[DD-RSH-CAM] Mg3SSe2 in Immm, at p = 5 GPa: calculated bandgap energy = 3.29 eV